1. Rb2FeI4 (P-1): r²SCAN+U unit cell volume 638.5 Å³, number of atoms in the cell 14
2. Ga3AlAs2Sb2 (P3m1): SevenNet-0 (machine-learned potential) unit cell volume (8 atoms) 214.0 Å³
3. Zn2Sb(BO3)3 (C2/c): r²SCAN+rVV10 conventional cell volume 564.6 Å³, number of formula units Z 4, volume per atom 9.410 Å³
4. Hf3S3Se2Te (R3): PET-OMAD-S+D3(BJ) (machine-learned potential) unit cell volume (hexagonal axes, Z = 3) 598.9 Å³
5. PbGe3 (P-4m2): LAK unit-cell volume 116.7 Å³, number of atoms in the cell 4, volume per atom 29.17 Å³
6. TiSiC2 (P3m1): PBE volume of the conventional unit cell (Z = 1) 47.12 Å³
7. AsSI (Pnma): PBE+D3(BJ) cell volume V 316.6 Å³, number of formula units Z 4, volume per atom 26.39 Å³
8. CdZnS2 (Pm): PET-OMat-S (machine-learned potential) conventional cell volume 369.2 Å³, number of formula units Z 4
9. Cd4Rh2HgSi (R3m): optB88-vdW volume of the conventional unit cell (hexagonal axes) 482.5 Å³, number of formula units Z 3
10. TiGeF6 (P2_13): r²SCAN volume of the conventional unit cell (Z = 4) 528.0 Å³
11. La2P4O13 (C2/c): r²SCAN conventional cell volume (Z = 4) 1104 Å³, volume per atom 14.53 Å³
12. SnCO4 (Cc): PBE volume of the conventional unit cell 322.1 Å³, number of formula units Z 4
13. SnHfO4 (Cmmm): PBE volume of the unit cell (Z = 2) 152.6 Å³
14. NaCl-type SrSe: LDA cell volume V (8 atoms) 230.8 Å³, volume per atom 28.85 Å³
15. Ta3Nb4VC8 (Cm): r²SCAN unit cell volume 361.5 Å³, number of atoms in the cell 32
16. WMo2C3 (P-62m): r²SCAN unit cell volume (Z = 1) 62.22 Å³
17. InSn (P4/mmm): r²SCAN unit-cell volume (2 atoms) 54.23 Å³
18. Ti2Fe2Rh2ZnAl (P-4m2): PBEsol unit cell volume 102.5 Å³, number of atoms in the cell 8, volume per atom 12.82 Å³
19. Pd2AgGa (Cmcm): r²SCAN cell volume V 243.2 Å³, number of formula units Z 4, volume per atom 15.20 Å³
20. Ti3N4 (I4/mmm): r²SCAN volume of the unit cell 144.2 Å³, number of formula units Z 2
21. Rh4AsP (P4/mmm): r²SCAN volume of the conventional unit cell 87.90 Å³, number of formula units Z 1, volume per atom 14.65 Å³
22. CdHg3BeTe5 (R3m): MACE-MPA-0+D3(BJ) (machine-learned potential) unit-cell volume (hexagonal axes) 974.9 Å³, number of formula units Z 3, volume per atom 32.50 Å³
23. PtSnO (P-1): r²SCAN+rVV10 conventional cell volume (72 atoms) 1099 Å³
24. AgScTe3 (P21/m): r²SCAN+rVV10 cell volume (Z = 2) 289.6 Å³
25. CrFe2Pd (Fm-3m): PET-OMat-S (machine-learned potential) (remark: not the ground state) volume of the unit cell (16 atoms) 210.3 Å³
26. Rb2ScGaBr6 (R-3): r²SCAN+rVV10 unit-cell volume (hexagonal axes, Z = 3) 1004 Å³
27. Ir2InGa2 (P4/mbm): r²SCAN cell volume V 159.3 Å³, number of atoms in the cell 10
28. NiAg3Al (Cm): PBEsol volume of the unit cell (10 atoms) 151.5 Å³
29. WCo3Al2 (P4/mmm): r²SCAN unit-cell volume 70.37 Å³, number of atoms in the cell 6, volume per atom 11.73 Å³
30. PtNi3GeSi3 (Pm): LDA cell volume V (Z = 1) 101.9 Å³
31. fluorite-type SrCl2 (Fm-3m): BEEF-vdW unit-cell volume (12 atoms) 357.8 Å³, volume per atom 29.82 Å³
32. HfZrSi4 (F222): PET-OMat-S (machine-learned potential) unit cell volume 396.4 Å³, number of atoms in the cell 24, volume per atom 16.52 Å³